DFT results

formula & space group & theory & permittivity at 633 nm (ε1) & permittivity at 633 nm (ε2) \\
\hline
BaPdAl4 & Cmcm & DFT (r2SCAN) & -7.7 & 22 \\
La3RhAu2 intermetallic & C2/m, No. 12 & DFT (r2SCAN) & -15 & 13 \\
LaZrSe3 (lanthanum zirconium selenide) & Cmcm, No. 63 & r²SCAN+rVV10 & 6.1 & 2.6 \\
SrIrGaSn intermetallic & R3m, No. 160 & DFT (r2SCAN) & -8.2 & 13 \\
BiInS2 (bismuth indium sulfide) & C2/c, No. 15 & r²SCAN+rVV10 & 5.7 & 3.3 \\
Sc8As3PTe4 & R-3m & DFT (r2SCAN) & 6.4 & 8.6 \\
CaMg7Zn5 & Imm2 & DFT (r2SCAN) & -25 & 22 \\
Ti3Ni12Sb & P4/mmm & DFT (r2SCAN) & -4.1 & 41 \\
AgAuSe (silver gold selenide) & P21, No. 4 & r²SCAN+rVV10 & 11 & 6.6 \\
TmAl intermetallic & Pbcm, No. 57 & DFT (r2SCAN) & -4.0 & 20 \\
CrZnAl2 & P4/mmm & DFT (r2SCAN) & 0.79 & 19 \\
Y3Rh8In intermetallic & R3m, No. 160 & DFT (r2SCAN) & -15 & 31 \\